DFT results

1. tilasite (CaMg(AsO4)F), S(F): r2SCAN with HSE06 band edges (remark: further charges may be stable) emission bandwidth at 300 K for hole capture by a center of charge -1 0.69 eV
2. scheelite-type BaMoO4 (I4_1/a), La(Ba): r2SCAN with HSE06 band edges (remark: further charges may be stable) emission bandwidth at 300 K for hole capture by a center of charge 0 0.71 eV
3. Mg3HgSe4 (P-43m), Li(Mg): r2SCAN+rVV10 with HSE06 band edges emission FWHM at 300 K for electron capture in charge state 0 0.43 eV
4. zinc-blende AlAs (F-43m), As(Al): DD-RSH-CAM emission bandwidth at 300 K for hole capture by a center of charge 0 0.26 eV
5. Zn3BeSe4 (I-42m), Se on Zn's site, site 4d at 0 0.5 0.25: r2SCAN with HSE06 band edges (remark: further charges may be stable) emission bandwidth at 300 K for hole capture by a center of charge -1 0.52 eV
6. Rb2S2 (P-62m), As on S's site, site 4h at 1/3 2/3 0.18: r2SCAN+rVV10 with HSE06 band edges emission bandwidth at 300 K for hole capture by a center of charge -1 0.39 eV
7. BaNdGaO4 (P2_12_12_1), N(O), Wyckoff position 4a (0.16, 0.75, 0.47): r2SCAN with HSE06 band edges emission FWHM at 300 K for electron capture in charge state 0 0.58 eV
8. orthorhombic Zr2WO4(PO4)2, Cl(O), on the 8d position, fractional coordinates 0.15, 0.04, 0.93: r2SCAN with HSE06 band edges emission bandwidth at 300 K for hole capture by a center of charge 0 0.81 eV